First-principles data

PBEsol gives Ca3Ag3P2As (space group P-62m) a unit cell volume (Z = 1) of 176.9 Å³ and a volume per atom of 19.66 Å³.